compound; symmetry; system; functional; remark; result
GaAl3S4F4; P3m1; -; r2SCAN+rVV10; -; computed band gap 4.10 eV
Nb2AgO6; P2_1/c; -; r2SCAN meta-GGA; without LO-TO splitting; highest zone-center phonon frequency 875 cm-1
Ir2Ba4O9; P-3m1; -; r2SCAN meta-GGA; -; "elastic constant (C11) 184 GPa; elastic constant (C12) 69.0 GPa; elastic constant (C13) 67.9 GPa; elastic constant (C33) 101 GPa; elastic constant (C44) 61.6 GPa; elastic constant (C14) -10.3 GPa"
AlTl2Mn5; I4/mmm; -; MACE-MPA-0 (machine-learned potential); "not the ground state; doubtful: it relaxed to a cell whose proportions differ from the given one's by over 8%"; bulk modulus 82 GPa
BiZn2Sr5; I4/mcm; -; r2SCAN meta-GGA; -; "elastic constant (C11) 39.7 GPa; elastic constant (C12) 10.7 GPa; elastic constant (C13) 24.2 GPa; elastic constant (C33) 25.2 GPa; elastic constant (C44) 20.4 GPa; elastic constant (C66) 12.0 GPa"
TiCuZnIn; Pmmm; -; HSE06 hybrid DFT; doubtful: it relaxed to a cell whose proportions differ from the given one's by over 8%; formation energy -0.10 eV/atom
Janus SnSeS; P3m1; Sn vacancy, in the growth that favours it most; r2SCAN+rVV10 with HSE06 band edges; -; "formation energy with Fermi level at valence band top (charge -2) 5.27 eV; formation energy with Fermi level at valence band top (charge -3) 7.31 eV"
C3H11NO7P2Zn; P-1; -; r2SCAN+rVV10; -; bulk modulus 31 GPa
Al2Au6Cu; Fmmm; -; r2SCAN meta-GGA; -; "interband ε2 (3 eV) 8.2; interband ε2 (5 eV) 4.9"
a-O66.67Ti16.67Zr16.67; -; -; r2SCAN+rVV10; "a learned potential made the glass; this method failed its lab check; its conductivities tend to be low"; "Allen-Feldman thermal conductivity at 300 K 1.10 W/(m K); thermal diffusivity at 300 K 0.424 mm²/s"
alpha-Al2O3; R-3c; Cl on O's site next to Zr on Al's site; PBE0; -; "transition level above valence band (+2/+1) 5.83 eV; transition level above valence band (+1/0) 7.02 eV"
Ru2LaAs2(001); I4/mmm; terminated by a half-occupied layer of La over As; r2SCAN meta-GGA; -; work function 2.19 eV